Simulation summary

r2SCAN+D3(BJ)-ATM predicts that a (110)-oriented LiGaO2 surface (I-42d) (4.7 Å thick) has a γ_surf of 1.56 J/m².
r2SCAN gives the (100) surface of K2CdSnS4 (I-4) (10.9 Å film) a γ_surf of 0.29 J/m².
r2SCAN+rVV10 predicts that the (11-20) surface of NdAlO3 (R-3c) has a γ_surf of 1.84 J/m².
r2SCAN predicts that a (0001)-oriented Ba3GaN3 surface (P6_3/m) has a γ_surf of 0.43 J/m².
r2SCAN gives a (01-18)-oriented Ti4CN3 surface (R-3m) a γ_surf of 1.57 J/m².
r2SCAN gives the (0001) surface of NiAs-type RhBi (P63/mmc) (ending in half a plane of Rh over Bi) a γ_surf of 1.33 J/m².
r2SCAN+rVV10 predicts that a (120)-oriented Ba2ZnAs2 surface (Ibam) has a γ_surf of 0.64 J/m².
SG4 gives a (100)-oriented MgLaCuGa2 surface (I-4m2) (8.5 Å thick) (remark: doubtful: it includes the strain energy of another functional's geometry) a γ_surf of 1.18 J/m².